{"compound": "Hf₂V₂CN₂", "space_group": "Imm2, no. 44", "method": "PET-OMat-S (machine-learned potential)", "lowest optical phonon frequency at Γ (imaginary shown as negative) [cm^-1]": 134.9}
{"compound": "W₅Ag", "space_group": "Cmmm, no. 65", "system": "under biaxial strain of +2% in the (001) plane", "method": "HSE", "lowest optical phonon frequency at Γ (imaginary shown as negative) [cm^-1]": -78.76}
{"compound": "KLaTi₂O₆", "space_group": "C2/m, no. 12", "system": "+2% axial strain along [010] at fixed cross-section", "method": "GGA-PBEsol", "lowest optical phonon frequency at Γ (imaginary shown as negative) [cm^-1]": 32.72, "mean electronic dielectric constant ε∞": 3.735, "mean long-wavelength refractive index": 1.933}
{"compound": "Ba₂HfZrO₆", "space_group": "Fm3̄m, no. 225", "system": "under biaxial strain of -2% in the (001) plane", "method": "r²SCAN", "lowest optical phonon frequency at Γ (imaginary shown as negative) [cm^-1]": -78.81}